Calculated properties

Q: What does r2SCAN give for Pd5ZnP (P4/mmm)?
A: The T_c (μ* = 0.10) is 0.00 K and the T_c (μ* = 0.16) is 0.00 K.

Task: estimate the PET-MAD-S 1.6 (machine-learned potential) result for HfTi3O8 (Immm) (-0.8% uniaxial strain along [100]).
Answer: strain energy per atom 0.855 meV per atom and axial stress under uniaxial loading (tensile positive) -3.113 GPa

Task: estimate the r2SCAN+rVV10 with HSE06 band edges result for the F_Se defect in ordered CdTe₀.₂₅Se₀.₅S₀.₂₅ (I-42m, no. 121) (in the growth that favours it most) (remark: further charges may be stable).
Answer: midgap formation energy 0.78 eV

Task: estimate the DD-RSH-CAM result for interstitial Cd in Cd3ZnO4 (Pmn21) (remark: further charges may be stable).
Answer: transition level ε(2+/+) measured from the VBM 1.86 eV, transition level ε(2+/+) measured down from the CBM 0.05 eV, transition level ε(+/0) measured from the VBM 1.90 eV and donor ionization energy (+/0) 0.01 eV